First-principles data

PBEsol run on Au3 Ta1 Te4 (P4̄3m, cubic) (remark: doubtful: two programs disagree under PBEsol) finished: average linear thermal expansion coefficient at 300 K = 8.740 ×10⁻⁶ K⁻¹